compound	space group	method	remark	result
tetragonal Zn2GeSiAs4	I-42m	r2SCAN + spin-orbit coupling	The undoped crystal's own electrons and holes change the coefficient by 10 μV/K or more up to 10¹⁹ per cm³ at 300 K, up to 10²⁰ at 600 K and up to 10²⁰ at 900 K, and the second set's often at heavier doping and lower temperature too. Those values, of which some even have their sign reversed, hang on the overlap, and on giving electrons and holes the same relaxation time. r2SCAN can close a real gap. HSE06 gives these bands a gap of 0.35 eV	a-axis electrical conductivity per relaxation time σ/τ of the undoped material at 300 K 1.2 ×10¹⁸ per Ω m s; a-axis electrical conductivity per relaxation time σ/τ of the undoped material at 600 K 3.6 ×10¹⁸ per Ω m s; a-axis electrical conductivity per relaxation time σ/τ of the undoped material at 900 K 7.2 ×10¹⁸ per Ω m s; intrinsic σ/τ along c at 300 K 0.78 ×10¹⁸ per Ω m s; intrinsic σ/τ along c at 600 K 2.4 ×10¹⁸ per Ω m s; intrinsic σ/τ along c at 900 K 4.7 ×10¹⁸ per Ω m s
CuMg2InSe4	Cm	HSE06 + spin-orbit coupling	-	intrinsic conductivity normalised by the relaxation time τ at 600 K 0.00028 ×10¹⁸ per Ω m s; intrinsic conductivity normalised by the relaxation time τ at 900 K 0.014 ×10¹⁸ per Ω m s
CuRhS2	R-3m	HSE06 + spin-orbit coupling	-	a-axis electrical conductivity per relaxation time σ/τ of the undoped material at 900 K 0.00082 ×10¹⁸ per Ω m s; intrinsic σ/τ along c at 900 K 0.0011 ×10¹⁸ per Ω m s
orthorhombic Pd3Cs2Se4	Fmmm	HSE06 + spin-orbit coupling	-	a-axis electrical conductivity per relaxation time σ/τ of the undoped material at 900 K 0.00029 ×10¹⁸ per Ω m s; σ_bb/τ at zero doping and T = 900 K 0.00027 ×10¹⁸ per Ω m s; intrinsic σ/τ along c at 900 K 0.00011 ×10¹⁸ per Ω m s
beta-lead dioxide	-	r2SCAN + spin-orbit coupling	The undoped crystal's own electrons and holes change the coefficient by 10 μV/K or more up to 10²⁰ per cm³ at 300 K, up to 10²¹ at 600 K and up to 10²¹ at 900 K, and the second set's often at heavier doping and lower temperature too. Those values, of which some even have their sign reversed, hang on the overlap, and on giving electrons and holes the same relaxation time. r2SCAN can close a real gap. HSE06 gives these bands a gap of 0.07 eV	intrinsic conductivity normalised by the relaxation time τ at 300 K 9.3 ×10¹⁸ per Ω m s; intrinsic conductivity normalised by the relaxation time τ at 600 K 15 ×10¹⁸ per Ω m s; intrinsic conductivity normalised by the relaxation time τ at 900 K 21 ×10¹⁸ per Ω m s
rhombohedral ScHCl	R-3m	r2SCAN + spin-orbit coupling	The undoped crystal's own electrons and holes change the coefficient by 10 μV/K or more up to 10²⁰ per cm³ at 300 K, up to 10²¹ at 600 K and up to 10²¹ at 900 K, and the second set's often at heavier doping and lower temperature too. Those values, of which some even have their sign reversed, hang on the overlap, and on giving electrons and holes the same relaxation time. r2SCAN can close a real gap. HSE06 gives these bands no gap	intrinsic conductivity normalised by the relaxation time τ at 300 K 38 ×10¹⁸ per Ω m s; intrinsic conductivity normalised by the relaxation time τ at 600 K 40 ×10¹⁸ per Ω m s; intrinsic conductivity normalised by the relaxation time τ at 900 K 42 ×10¹⁸ per Ω m s
tetragonal AlPd2Zr2Sb	I-42d	HSE06 + spin-orbit coupling	-	intrinsic conductivity normalised by the relaxation time τ at 600 K 0.0064 ×10¹⁸ per Ω m s; intrinsic conductivity normalised by the relaxation time τ at 900 K 0.16 ×10¹⁸ per Ω m s
hexagonal TbLiGe	P-62m	r2SCAN + spin-orbit coupling	The undoped crystal's own electrons and holes change the coefficient by 10 μV/K or more up to 10²⁰ per cm³ at 300 K, up to 10²⁰ at 600 K and up to 10²¹ at 900 K, and the second set's often at heavier doping and lower temperature too. Those values, of which some even have their sign reversed, hang on the overlap, and on giving electrons and holes the same relaxation time. r2SCAN can close a real gap. In the DFT code and without spin-orbit coupling, HSE06 gives these bands no gap	intrinsic conductivity normalised by the relaxation time τ at 300 K 9.8 ×10¹⁸ per Ω m s; intrinsic conductivity normalised by the relaxation time τ at 600 K 15 ×10¹⁸ per Ω m s; intrinsic conductivity normalised by the relaxation time τ at 900 K 21 ×10¹⁸ per Ω m s
rhombohedral AlGeS	R-3m	r2SCAN + spin-orbit coupling	The undoped crystal's own electrons and holes change the coefficient by 10 μV/K or more up to 10¹⁸ per cm³ at 600 K and up to 10¹⁹ at 900 K, and the second set's often at heavier doping and lower temperature too. Those values hang on the gap, and on giving electrons and holes the same relaxation time. r2SCAN usually makes a gap too narrow. HSE06 gives these bands a gap of 0.78 eV	a-axis electrical conductivity per relaxation time σ/τ of the undoped material at 300 K 0.00031 ×10¹⁸ per Ω m s; a-axis electrical conductivity per relaxation time σ/τ of the undoped material at 600 K 0.096 ×10¹⁸ per Ω m s; a-axis electrical conductivity per relaxation time σ/τ of the undoped material at 900 K 0.81 ×10¹⁸ per Ω m s; intrinsic σ/τ along c at 300 K 4.9e-05 ×10¹⁸ per Ω m s; intrinsic σ/τ along c at 600 K 0.016 ×10¹⁸ per Ω m s; intrinsic σ/τ along c at 900 K 0.13 ×10¹⁸ per Ω m s
Sb8Se9S3	P-1	DFT-HSE06	-	intrinsic conductivity normalised by the relaxation time τ at 900 K 0.0014 ×10¹⁸ per Ω m s
PbBi4Te7	P-3m1	HSE06 + spin-orbit coupling	-	a-axis electrical conductivity per relaxation time σ/τ of the undoped material at 300 K 0.41 ×10¹⁸ per Ω m s; a-axis electrical conductivity per relaxation time σ/τ of the undoped material at 600 K 2.7 ×10¹⁸ per Ω m s; a-axis electrical conductivity per relaxation time σ/τ of the undoped material at 900 K 6.0 ×10¹⁸ per Ω m s
In8As7P	F-43m	r2SCAN + spin-orbit coupling	The undoped crystal's own electrons and holes change the coefficient by 10 μV/K or more up to 10¹⁸ per cm³ at 300 K, up to 10¹⁹ at 600 K and up to 10¹⁹ at 900 K, and the second set's often at heavier doping and lower temperature too. Those values, of which some even have their sign reversed, hang on the gap, and on giving electrons and holes the same relaxation time. r2SCAN usually makes a gap too narrow. HSE06 gives these bands a gap of 0.47 eV	intrinsic conductivity normalised by the relaxation time τ at 300 K 0.051 ×10¹⁸ per Ω m s; intrinsic conductivity normalised by the relaxation time τ at 600 K 0.45 ×10¹⁸ per Ω m s; intrinsic conductivity normalised by the relaxation time τ at 900 K 1.2 ×10¹⁸ per Ω m s
Ca2PtSnO6	P21/c	r2SCAN + spin-orbit coupling	-	intrinsic conductivity normalised by the relaxation time τ at 900 K 0.00078 ×10¹⁸ per Ω m s
tetragonal HgCu2SiS4	I-42m	r2SCAN + spin-orbit coupling	The undoped crystal's own electrons and holes change the coefficient by 10 μV/K or more up to 10¹⁸ per cm³ at 600 K and up to 10¹⁹ at 900 K, and the second set's often at heavier doping and lower temperature too. Those values, of which some even have their sign reversed, hang on the gap, and on giving electrons and holes the same relaxation time. r2SCAN usually makes a gap too narrow. HSE06 gives these bands a gap of 1.56 eV	intrinsic conductivity normalised by the relaxation time τ at 600 K 0.0098 ×10¹⁸ per Ω m s; intrinsic conductivity normalised by the relaxation time τ at 900 K 0.17 ×10¹⁸ per Ω m s
TbSF	P4/nmm	r2SCAN + spin-orbit coupling	-	a-axis electrical conductivity per relaxation time σ/τ of the undoped material at 900 K 0.00034 ×10¹⁸ per Ω m s; intrinsic σ/τ along c at 900 K 9.1e-05 ×10¹⁸ per Ω m s
AgCoS2	R-3m	HSE06 + spin-orbit coupling	-	intrinsic conductivity normalised by the relaxation time τ at 600 K 6e-05 ×10¹⁸ per Ω m s; intrinsic conductivity normalised by the relaxation time τ at 900 K 0.0065 ×10¹⁸ per Ω m s
tetragonal Rh2BaB2	I4/mmm	r2SCAN + spin-orbit coupling	The undoped crystal's own electrons and holes change the coefficient by 10 μV/K or more up to 10²¹ per cm³ at 300 K, up to 10²¹ at 600 K and up to 10²¹ at 900 K, and the second set's often at heavier doping and lower temperature too. Those values hang on the overlap, and on giving electrons and holes the same relaxation time. r2SCAN can close a real gap	intrinsic conductivity normalised by the relaxation time τ at 300 K 190 ×10¹⁸ per Ω m s; intrinsic conductivity normalised by the relaxation time τ at 600 K 200 ×10¹⁸ per Ω m s; intrinsic conductivity normalised by the relaxation time τ at 900 K 210 ×10¹⁸ per Ω m s
tetragonal ZnMgSi2As4	I-4	HSE06 + spin-orbit coupling	-	intrinsic conductivity normalised by the relaxation time τ at 900 K 9.5e-05 ×10¹⁸ per Ω m s
PrBi	Fm-3m	DFT-HSE06	-	intrinsic conductivity normalised by the relaxation time τ at 300 K 100 ×10¹⁸ per Ω m s; intrinsic conductivity normalised by the relaxation time τ at 600 K 110 ×10¹⁸ per Ω m s; intrinsic conductivity normalised by the relaxation time τ at 900 K 110 ×10¹⁸ per Ω m s
Cs2PdI2Cl4	I4/mmm	HSE06 + spin-orbit coupling	-	intrinsic conductivity normalised by the relaxation time τ at 900 K 0.0061 ×10¹⁸ per Ω m s
rhombohedral InCdSbTe	R3m	r2SCAN + spin-orbit coupling	The undoped crystal's own electrons and holes change the coefficient by 10 μV/K or more up to 10¹⁸ per cm³ at 600 K and up to 10¹⁹ at 900 K, and the second set's often at heavier doping and lower temperature too. Those values, of which some even have their sign reversed, hang on the gap, and on giving electrons and holes the same relaxation time. r2SCAN usually makes a gap too narrow. HSE06 gives these bands a gap of 0.55 eV	a-axis electrical conductivity per relaxation time σ/τ of the undoped material at 300 K 0.0017 ×10¹⁸ per Ω m s; a-axis electrical conductivity per relaxation time σ/τ of the undoped material at 600 K 0.11 ×10¹⁸ per Ω m s; a-axis electrical conductivity per relaxation time σ/τ of the undoped material at 900 K 0.52 ×10¹⁸ per Ω m s; intrinsic σ/τ along c at 300 K 0.00099 ×10¹⁸ per Ω m s; intrinsic σ/τ along c at 600 K 0.064 ×10¹⁸ per Ω m s; intrinsic σ/τ along c at 900 K 0.31 ×10¹⁸ per Ω m s
CrB-type vanadium monoboride	-	HSE06 + spin-orbit coupling	-	a-axis electrical conductivity per relaxation time σ/τ of the undoped material at 300 K 270 ×10¹⁸ per Ω m s; a-axis electrical conductivity per relaxation time σ/τ of the undoped material at 600 K 270 ×10¹⁸ per Ω m s; a-axis electrical conductivity per relaxation time σ/τ of the undoped material at 900 K 270 ×10¹⁸ per Ω m s; σ_bb/τ at zero doping and T = 300 K 400 ×10¹⁸ per Ω m s; σ_bb/τ at zero doping and T = 600 K 400 ×10¹⁸ per Ω m s; σ_bb/τ at zero doping and T = 900 K 400 ×10¹⁸ per Ω m s
tetragonal GaZn2AgSe4	I-42m	r2SCAN + spin-orbit coupling	-	a-axis electrical conductivity per relaxation time σ/τ of the undoped material at 900 K 0.0037 ×10¹⁸ per Ω m s; intrinsic σ/τ along c at 900 K 0.0038 ×10¹⁸ per Ω m s
Zn3InGaO6	R3m	r2SCAN + spin-orbit coupling	-	a-axis electrical conductivity per relaxation time σ/τ of the undoped material at 900 K 0.00058 ×10¹⁸ per Ω m s; intrinsic σ/τ along c at 900 K 0.00053 ×10¹⁸ per Ω m s